Calculated properties

## RbPdH2F8 (P-1)
HSE06 results
calculated E_gap: 1.66 eV